First-principles data

Task: estimate the r2SCAN+rVV10 result for Tl₃OI (space group Pm3̄m).
Answer: formation energy -0.5 eV per atom

Task: estimate the rev-vdW-DF2 result for YAlSe₃ (space group C2/m).
Answer: formation energy -1.4 eV per atom

Task: estimate the PBE result for Mo₂NbCN₂ (space group P3m1).
Answer: formation energy -0.5 eV per atom

Q: What does r2SCAN give for Li₇Rh (space group Pmna)?
A: The formation energy is 0.0 eV per atom.